DFT results

* β-Li3N: r2SCAN shifted to the HSE06 gap theoretical E_onset − E_g 1.06 eV, optical absorption edge at 10 μm⁻¹ (direct transitions only) 3.67 eV, α at 589 nm (direct transitions only) 0.00 per μm, theoretical maximum power conversion efficiency of a 0.5 μm thick solar cell from direct absorption 1.3 %
* Ag3Zn2Ga4 (space group P3m1): r²SCAN interband contribution to ε_2 at 0.5 eV 145, interband contribution to ε_2 at 0.75 eV 93, interband contribution to ε_2 at 1 eV 65, interband contribution to ε_2 at 1.25 eV 52, interband contribution to ε_2 at 1.5 eV 39, interband contribution to ε_2 at 2 eV 26
* Mo3InLiO8 (space group P3m1), indium-on-molybdenum antisite defect: r2SCAN with HSE06 band edges (remark: further charges may be stable) zero-phonon line for hole capture in charge state -1 2.01 eV, lattice relaxation energy for hole capture by the -1 charge state 0.60 eV, mean energy of the phonons coupled to hole capture by a centre of charge -1 69 meV, E_em (radiative h⁺ capture, initial charge -1) 1.41 eV
* Pt7Cu (space group Fm-3m): r²SCAN C11 340 GPa, C12 222 GPa, C44 90.4 GPa